First-principles data

## Ta2VTe6 (C2/m)
r2SCAN+rVV10 results
electrons per atom (filled shells, Ta 5d): 4.0
band centre from the Fermi level (filled shells, Ta 5d): -2.89 eV
electrons per atom (filled shells, V 3d): 3.9
band centre from the Fermi level (filled shells, V 3d): -1.46 eV
electrons per atom (filled shells, Te 5s): 1.8
band centre from the Fermi level (filled shells, Te 5s): -11.39 eV

## Ca4Zn3Al (R-3m)
r2SCAN results
electrons per atom (filled shells, Zn 3d): 10
band centre from the Fermi level (filled shells, Zn 3d): -7.18 eV
electrons per atom (filled shells, Al 3p): 3.4
band centre from the Fermi level (filled shells, Al 3p): -1.26 eV

## ZnIr₃Mg₂Y₃ (Amm2)
r2SCAN results
electrons per atom (filled shells, Y 4d): 2.2
band centre from the Fermi level (filled shells, Y 4d): -2.70 eV
electrons per atom (filled shells, Ir 5d): 8.4
band centre from the Fermi level (filled shells, Ir 5d): -2.44 eV
electrons per atom (filled shells, Zn 3d): 10
band centre from the Fermi level (filled shells, Zn 3d): -7.22 eV

## Ir₇Y₄Si₆ (Im-3m)
r2SCAN results
electrons per atom (filled shells, Y 4d): 2.2
band centre from the Fermi level (filled shells, Y 4d): -3.38 eV
electrons per atom (filled shells, Ir 5d): 8.0
band centre from the Fermi level (filled shells, Ir 5d): -3.03 eV
electrons per atom (filled shells, Si 3p): 2.9
band centre from the Fermi level (filled shells, Si 3p): -3.67 eV

## Ag4O2N2S (Pna21)
r2SCAN results
electrons per atom (filled shells, S 3p): 1.3
band centre from the valence band top (filled shells, S 3p): -7.77 eV

## TaRhPtCu (I-4m2)
r2SCAN results
electrons per atom (filled shells, Cu 3d): 9.7
band centre from the Fermi level (filled shells, Cu 3d): -3.02 eV

## NpIn₂CdCl₈ (P2/m)
r2SCAN+U results
electrons per atom (filled shells, Cd 4d): 10
band centre from the valence band top (filled shells, Cd 4d): -7.88 eV
electrons per atom (filled shells, In 5s): 1.9
band centre from the valence band top (filled shells, In 5s): -1.95 eV
electrons per atom (filled shells, In 5p): 0.7
electrons per atom (filled shells, Np 6d): 2.1

## Sc₃La₂Si₄ (P2₁/c)
r2SCAN results
electrons per atom (filled shells, La 5d): 2.3
band centre from the Fermi level (filled shells, La 5d): -2.32 eV
electrons per atom (filled shells, La 4f): 0.2
band centre from the Fermi level (filled shells, La 4f): -1.67 eV
electrons per atom (filled shells, Sc 3d): 1.8
band centre from the Fermi level (filled shells, Sc 3d): -1.68 eV

## ordered Sn₀.₅Ge₀.₅O₂ (Cmmm)
r2SCAN results
electrons per atom (filled shells, Ge 4p): 1.0
band centre from the valence band top (filled shells, Ge 4p): -4.80 eV
electrons per atom (filled shells, O 2p): 5.0
band centre from the valence band top (filled shells, O 2p): -2.93 eV

## CuRuYGe₂ (I-4m2)
r2SCAN results
electrons per atom (filled shells, Ge 4s): 1.3
band centre from the Fermi level (filled shells, Ge 4s): -9.56 eV
electrons per atom (filled shells, Ge 4p): 3.0
band centre from the Fermi level (filled shells, Ge 4p): -3.73 eV

## Ba3CeScS6 (R-3c)
r2SCAN+rVV10 results
electrons per atom (filled shells, S 3p): 5.1
band centre from the valence band top (filled shells, S 3p): -3.08 eV

## CdO (R3m)
r2SCAN results
electrons per atom (filled shells, Cd 4d): 9.9
band centre from the valence band top (filled shells, Cd 4d): -6.51 eV
electrons per atom (filled shells, O 2p): 5.3
band centre from the valence band top (filled shells, O 2p): -1.97 eV

## RhAcSbO₆ (P-31c)
r2SCAN results
electrons per atom (filled shells, Rh 4d): 6.9
electrons per atom (filled shells, Ac 6d): 0.9
electrons per atom (filled shells, Ac 5f): 0.4

## Ni₁₂B₅As (Immm)
r2SCAN results
electrons per atom (filled shells, Ni 3d): 8.8
band centre from the Fermi level (filled shells, Ni 3d): -2.33 eV
electrons per atom (filled shells, B 2p): 2.7
band centre from the Fermi level (filled shells, B 2p): -5.41 eV
electrons per atom (filled shells, As 4s): 1.6
band centre from the Fermi level (filled shells, As 4s): -13.28 eV

## Pt₇ScCa₂As₃ (I-4m2)
r2SCAN results
electrons per atom (filled shells, Sc 3d): 1.8
band centre from the Fermi level (filled shells, Sc 3d): -3.29 eV
electrons per atom (filled shells, Pt 5d): 9.0
band centre from the Fermi level (filled shells, Pt 5d): -3.65 eV
electrons per atom (filled shells, As 4s): 1.7
band centre from the Fermi level (filled shells, As 4s): -12.24 eV

## SrKAsCl₆ (P312)
r2SCAN+rVV10 results
electrons per atom (filled shells, K 3p): 6.0
band centre from the valence band top (filled shells, K 3p): -11.76 eV
electrons per atom (filled shells, As 4s): 2.0
band centre from the valence band top (filled shells, As 4s): -8.86 eV
electrons per atom (filled shells, As 4p): 2.2
electrons per atom (filled shells, Cl 3p): 5.6

## C12H16FeN6O2S2 (P-1)
r2SCAN+rVV10 results
electrons per atom (filled shells, N 2p): 3.4
band centre from the valence band top (filled shells, N 2p): -5.29 eV
electrons per atom (filled shells, H 1s): 0.5
band centre from the valence band top (filled shells, H 1s): -6.87 eV
electrons per atom (filled shells, S 3p): 4.3
band centre from the valence band top (filled shells, S 3p): -2.82 eV

## infinite-layer CuBaO₂
r2SCAN results
electrons per atom (filled shells, Ba 5p): 5.9
band centre from the Fermi level (filled shells, Ba 5p): -11.14 eV
electrons per atom (filled shells, Cu 3d): 9.3
band centre from the Fermi level (filled shells, Cu 3d): -2.96 eV
electrons per atom (filled shells, O 2p): 5.3
band centre from the Fermi level (filled shells, O 2p): -2.47 eV

## ordered Bi₂Te₁.₅Se₁.₅ (Cm)
r2SCAN+rVV10 results
electrons per atom (filled shells, Bi 6s): 2.0
band centre from the valence band top (filled shells, Bi 6s): -10.69 eV
electrons per atom (filled shells, Bi 6p): 2.5
electrons per atom (filled shells, Te 5s): 1.9
band centre from the valence band top (filled shells, Te 5s): -10.73 eV
electrons per atom (filled shells, Te 5p): 4.3

## GaBa₂TeS₅ (Cmc2₁)
r2SCAN+rVV10 results
electrons per atom (filled shells, Ba 5p): 6.0
band centre from the Fermi level (filled shells, Ba 5p): -13.22 eV
electrons per atom (filled shells, Ga 4s): 1.0
band centre from the Fermi level (filled shells, Ga 4s): -8.26 eV
electrons per atom (filled shells, Ga 4p): 1.7
electrons per atom (filled shells, Te 5s): 1.9

## Rh₃H₈ (Pm-3m)
r2SCAN results
electrons per atom (filled shells, Rh 4d): 8.3
band centre from the Fermi level (filled shells, Rh 4d): -3.41 eV
electrons per atom (filled shells, H 1s): 1.0
band centre from the Fermi level (filled shells, H 1s): -6.92 eV

## Fr3LaSb2O6 (P-3m1)
r2SCAN results
electrons per atom (filled shells, La 5d): 1.2
band centre from the valence band top (filled shells, La 5d): -2.76 eV
electrons per atom (filled shells, La 4f): 0.2
band centre from the valence band top (filled shells, La 4f): -1.68 eV
electrons per atom (filled shells, Sb 5s): 1.3
band centre from the valence band top (filled shells, Sb 5s): -6.28 eV

## Rb2K3IO6 (C2/m)
r2SCAN results
electrons per atom (filled shells, O 2p): 5.1
band centre from the valence band top (filled shells, O 2p): -1.54 eV

## Zr₄Hf₂C₃Sb₃ (C2/c)
r2SCAN results
electrons per atom (filled shells, Sb 5p): 3.5
band centre from the Fermi level (filled shells, Sb 5p): -3.41 eV

## ScCu₃O₆ (Cmmm)
r2SCAN results
electrons per atom (filled shells, Cu 3d): 8.9
band centre from the valence band top (filled shells, Cu 3d): -3.69 eV
electrons per atom (filled shells, Sc 3d): 1.1
band centre from the valence band top (filled shells, Sc 3d): -3.26 eV
electrons per atom (filled shells, O 2p): 5.0
band centre from the valence band top (filled shells, O 2p): -3.32 eV

## Pt₂NiCr (I4/mmm)
r2SCAN results
electrons per atom (filled shells, Cr 3d): 4.9
band centre from the Fermi level (filled shells, Cr 3d): -2.26 eV
electrons per atom (filled shells, Ni 3d): 8.8
band centre from the Fermi level (filled shells, Ni 3d): -1.89 eV
electrons per atom (filled shells, Pt 5d): 9.0
band centre from the Fermi level (filled shells, Pt 5d): -3.89 eV

## VZnBi₂O₆ (P4mm)
r2SCAN+U results
electrons per atom (filled shells, V 3d): 3.0
band centre from the valence band top (filled shells, V 3d): -3.47 eV
electrons per atom (filled shells, O 2p): 5.0
band centre from the valence band top (filled shells, O 2p): -3.70 eV

## Y₂PS (R-3m)
r2SCAN results
electrons per atom (filled shells, Y 4d): 2.0
electrons per atom (filled shells, P 3p): 4.0
band centre from the Fermi level (filled shells, P 3p): -3.39 eV
electrons per atom (filled shells, S 3p): 4.7
band centre from the Fermi level (filled shells, S 3p): -5.18 eV

## Zn₂Pt₃ (P4/mmm)
r2SCAN results
electrons per atom (filled shells, Pt 5d): 9.2
band centre from the Fermi level (filled shells, Pt 5d): -3.27 eV
electrons per atom (filled shells, Zn 3d): 10
band centre from the Fermi level (filled shells, Zn 3d): -7.38 eV

## LaSrS₂F (P4/nmm)
r2SCAN results
electrons per atom (filled shells, F 2p): 5.8
band centre from the valence band top (filled shells, F 2p): -3.69 eV

## HfTi2Ni4As4 (Pm)
r2SCAN results
electrons per atom (filled shells, As 4s): 1.6
band centre from the Fermi level (filled shells, As 4s): -12.39 eV
electrons per atom (filled shells, As 4p): 3.9
band centre from the Fermi level (filled shells, As 4p): -4.59 eV

## BiIn₂Mg₄ (Cmcm)
r2SCAN results
electrons per atom (filled shells, In 5s): 1.5
band centre from the Fermi level (filled shells, In 5s): -5.35 eV
electrons per atom (filled shells, In 5p): 2.9
band centre from the Fermi level (filled shells, In 5p): -2.63 eV
electrons per atom (filled shells, Bi 6s): 1.9
band centre from the Fermi level (filled shells, Bi 6s): -11.07 eV